First-principles data

PET-MAD-S 1.6+D3(BJ) (machine-learned potential) gives AgZn2AlS4 (I-42m, No. 121) a conventional cell volume (16 atoms) of 321.2 Å³.

r2SCAN+D3(BJ) gives Hf2NbSe2Te4 (P3m1, No. 156) a conventional cell volume (9 atoms) of 247.4 Å³ and a volume per atom of 27.48 Å³.

PBEsol gives Fe7Ni9 (I4/mmm) (remark: not the ground state; doubtful: it relaxed to a cell whose proportions differ from the given one's by over 8%) a conventional cell volume of 340.1 Å³ and a number of formula units Z of 2.

PBE+U predicts that CrAs (Pnma) has a conventional cell volume of 143.6 Å³, a number of formula units Z of 4 and a volume per atom of 17.95 Å³.